{"compound": "Li3AlICl5", "space_group": "#146", "method": "r²SCAN+rVV10", "conventional cell volume (hexagonal axes, 30 atoms) [Å³]": 742.5, "volume per atom [Å³]": 24.75}
{"compound": "TmFe2SiC", "space_group": "#63", "method": "GGA-PBE", "unit cell volume [Å³]": 257.2, "number of formula units Z": 4}
{"compound": "Co3Al2Si3O12", "space_group": "#230", "method": "r²SCAN", "cell volume [Å³]": 1496, "number of atoms in the cell": 160}
{"compound": "SnSi3Ge4", "space_group": "#215", "method": "PET-OMat-S (machine-learned potential)", "conventional cell volume (8 atoms) [Å³]": 189.8}
{"compound": "Mo2IrPt5", "space_group": "#38", "method": "SOGGA", "unit-cell volume (16 atoms) [Å³]": 235.5}
{"compound": "AgAuCl4", "space_group": "C2/c", "method": "r²SCAN+D3(BJ)", "volume of the conventional unit cell (Z = 4) [Å³]": 582.5}
{"compound": "Ba2CuAgO8", "space_group": "#1", "method": "LC-ωPBE", "unit cell volume (12 atoms) [Å³]": 178.2}
{"compound": "half-Heusler ScPtSb", "space_group": "F-43m", "method": "r²SCAN+rVV10", "volume of the unit cell (12 atoms) [Å³]": 253.7}
{"compound": "LiGaO2", "space_group": "P41212", "method": "optB88-vdW", "cell volume V (16 atoms) [Å³]": 186.6, "volume per atom [Å³]": 11.66}
{"compound": "GeSb2Te4", "space_group": "I-4m2", "method": "DFT-LDA", "unit cell volume [Å³]": 427.6, "number of formula units Z": 2}
{"compound": "SrCuScTe3", "space_group": "#63", "method": "HSE", "cell volume V [Å³]": 670.6, "number of formula units Z": 4}
{"compound": "LaAuO3", "space_group": "#40", "method": "HSE", "unit cell volume (Z = 4) [Å³]": 301.9}
{"compound": "HgPbS", "space_group": "Pmn21", "method": "sX-LDA", "unit cell volume [Å³]": 175.4, "number of formula units Z": 2, "volume per atom [Å³]": 29.24}
{"compound": "CaYB2O6", "space_group": "#148", "method": "HISS", "cell volume (hexagonal axes) [Å³]": 367.2, "number of atoms in the cell": 30}
{"compound": "BaSnF4", "space_group": "P4/nmm", "method": "PBE+D3(BJ)", "unit cell volume (Z = 2) [Å³]": 208.8, "volume per atom [Å³]": 17.40}
{"compound": "almandine garnet Fe3Al2Si3O12", "method": "PBEsol, at 300 K with vibrations, on the crystal relaxed again in that", "unit cell volume [Å³]": 1541, "number of atoms in the cell": 160, "volume per atom [Å³]": 9.630}
{"compound": "ZrIr", "space_group": "#221", "method": "r²SCAN", "volume of the unit cell [Å³]": 35.84, "number of atoms in the cell": 2}
{"compound": "Rh3ReAs4", "space_group": "#6", "method": "PET-OMat-S (machine-learned potential)", "conventional cell volume [Å³]": 127.5, "number of atoms in the cell": 8}
{"compound": "Ga2Al2As3Sb", "space_group": "#5", "method": "r²SCAN+rVV10", "cell volume V [Å³]": 385.2, "number of atoms in the cell": 16, "volume per atom [Å³]": 24.07}
{"compound": "cubic Laves phase cerium dialuminide", "method": "BLYP", "unit cell volume [Å³]": 532.3, "number of formula units Z": 8, "volume per atom [Å³]": 22.18}
{"compound": "Ca2YAgSe4", "space_group": "#10", "method": "r²SCAN", "volume of the conventional unit cell [Å³]": 201.3, "number of atoms in the cell": 8}
{"compound": "FeNi2", "space_group": "#139", "method": "MEAM (force field)", "unit cell volume [Å³]": 68.01, "number of atoms in the cell": 6}
{"compound": "β-Ge3N4", "space_group": "P63/m", "method": "PET-OMat-S (machine-learned potential)", "volume of the conventional unit cell [Å³]": 177.9, "number of formula units Z": 2, "volume per atom [Å³]": 12.70}
{"compound": "Sc6CoRu", "space_group": "#139", "method": "r²SCAN", "volume of the conventional unit cell (Z = 2) [Å³]": 332.0, "volume per atom [Å³]": 20.75}